Simulation summary

Bi2ZnTiO6 (space group P4mm, tetragonal)
functional: HSE06+D3
atomic volume: 13.1 A^3/atom

PtCu3 (space group Pm-3m), +2.4% uniaxial strain along [001], other dimensions held
functional: PBEsol
theoretical VBM–CBM gap: 0.00 eV
expt.: unstrained PtCu3 (ordered L1_2, Pm-3m): band gap = 0 eV (metallic, no gap)

LaPdIn (space group P-62m), element: H
functional: r2SCAN
average binding energy of interstitial H: 0.40 eV/atom
relative volume change on filling with hydrogen: 3.8 %
energy of the H-filled structure relative to competing phases: -4 meV atom⁻¹
magnitude of ΔV per incorporated H atom: 4.1 Å³
average binding energy of inserted H: 0.40 eV

Mn3Re2O12 (space group R-3)
functional: r2SCAN
atomic volume: 10.4 A^3/atom

Mn2In2O7 (space group Fd-3m)
functional: r2SCAN+U
total magnetic moment per atom: 0.55 μB/atom

Na3GdO3 (space group Pm-3m, cubic)
functional: r2SCAN
density ρ: 4.39 g/cm³
ΔE vs. competing phases: 17 meV atom⁻¹
cohesive energy: 4.50 eV/atom

rutile SnO2 (space group P4_2/mnm, tetragonal), biaxially strained by +1.5% in the (001) plane
functional: PBEsol
length of lattice vector a: 4.845 Å
c: 3.184 Å
density ρ: 6.697 g/cm³
average nearest-neighbor distance: 2.073 Å
d_min(Sn–first shell): 2.073 Å
largest Sn–ligand distance in the first coordination shell: 2.099 Å
expt.: unstrained SnO2 (cassiterite, P42/mnm): density = 6.99 g/cm³ (gem-quality mineral); unstrained SnO2 (rutile, P42/mnm): a = 4.738, c = 3.188 Å (299 K, X-ray diffraction)

rock-salt ZrP
functional: PBEsol
Allen–Dynes logarithmic average frequency: 17.9 meV
λ_L (clean limit): 38 nm
clean-limit coherence length: 176 nm
Fermi-surface variation of the superconducting energy gap Δ: 62 %
product λ⟨ω²⟩ of EPC constant and mean square phonon frequency: 324 meV²

K2NiCl6 (space group Fm-3m)
functional: r2SCAN+rVV10
total magnetic moment per atom: 0.00 μB/atom

2H-SnS2, biaxially strained by -0.5% in the (0001) plane
functional: LDA (VWN)
electron effective mass: 0.36 mₑ

AuCu3-type LaBi3
functional: PBEsol
total magnetic moment per atom: 0.00 μB/atom

SiSe2 (space group Ibam, orthorhombic), biaxially strained by -0.75% in the (100) plane
functional: PBE+D3(BJ)
ε(0): 7.1